Simulation summary

| Crystal | Symmetry | Case | Theory | Remark | Result |
|---|---|---|---|---|---|
| film of R32 Ga7Te10(01-12) on Fddd Sc2S3(001) | - | - | r²SCAN+rVV10 | - | ideal work of separation 0.547 J m⁻²; shortest distance across the interface 2.28 Å; interface dipole 0.382 eV |
| 2H-Se2W | - | P_Se–O_Se | HSE06 | - | (0/1-) level relative to the valence band maximum 0.12 eV; (0/1-) level's depth below the conduction band minimum 1.33 eV |
| RbSnTe2F | P21/m | - | WC | - | mean atomic volume 30.6 Å3/atom |
| ordered Sn0.4Ge0.6Se0.4Te0.6 | R3m | - | MACE-MPA-0 (machine-learned potential) | - | mean atomic volume 28.5 Å3/atom |
| HfRb2Se6U2 | C2/m | - | r²SCAN+rVV10 shifted to the HSE06 gap | - | refractive index at 589 nm in a direction 26° from the b axis 1.29; n (λ = 589 nm, E at 25° to a) 1.53; refractive index at 589 nm for light polarized nearly perpendicular to the ab plane 2.31 |
| Nb3O8Rb | Pmmn | - | r2SCAN | - | Rb 4p electron count per atom (filled states) 6.0; VBM-referenced center of mass of the occupied Rb 4p partial DOS -8.18 eV; Nb 4d electron count per atom (filled states) 2.5; VBM-referenced center of mass of the occupied Nb 4d partial DOS -3.22 eV; O 2p electron count per atom (filled states) 4.8; VBM-referenced center of mass of the occupied O 2p partial DOS -2.01 eV |
| CrITe | Pmmn | - | r²SCAN+rVV10 | - | Fermi-level density of states 0.15 per eV per atom |
| elpasolite-type F6H8InN2Na | - | valence-band holes | r²SCAN with spin–orbit coupling | The holes are so heavy that they may hop rather than move in bands, which the calculation assumes | Seebeck coefficient α for a doping density of 1e+18/cm³ at 600 K 933 μV/K; Seebeck coefficient α for a doping density of 1e+19/cm³ at 600 K 735 μV/K; Seebeck coefficient α for a doping density of 1e+20/cm³ at 600 K 537 μV/K; Seebeck coefficient α for a doping density of 1e+21/cm³ at 600 K 338 μV/K |
| Mo4GaSnC2 | P-6m2 | - | r2SCAN | - | mean atomic volume 14.0 Å3/atom |
| B2Tb | P6/mmm | - | r2SCAN | - | Re εr at 633 nm wavelength 3.0; ε2 at 633 nm 7.6 |
| Eu2GdO6Sb | I4/m | - | r2SCAN | - | energy separation to the next valence band of the same spin 0.00 eV |
| TlCuMnCl6 | C2 | - | r²SCAN+U+rVV10 | - | magnetisation μ0M 0.25 T |
| BiCdFSr | P4/nmm | +2% uniaxial strain along [110] | DSH | - | theoretical band gap 1.03 eV |
| GeMnO12S3 | R3c | - | r²SCAN+U and HSE06 | signs depend on the cell's orientation | piezoelectric tensor component e15 -0.12 C/m2; piezoelectric tensor component e22 0.10 C/m2; piezoelectric tensor component e31 -0.01 C/m2; piezoelectric tensor component e33 0.16 C/m2 |
| ordered In1.5Al0.5S3 | Cm | at 6 GPa | rVV10 | - | lowest zone-centre optic mode frequency (negative when imaginary) -54.31 cm^-1 |
| ordered Si0.125Ge0.875 | P-4m2 | -1% uniaxial strain along [110] | LDA | - | lowest zone-centre optic mode frequency (negative when imaginary) 67.43 cm^-1 |